First-principles data

With DFT (r2SCAN), we obtain for AlZnCu4 [Amm2] (spin-orbit: if heavy) a r2SCAN resistivity of a square wire of width 8 nm at 300 K, including any spin-orbit correction of 12.2 μΩ-cm.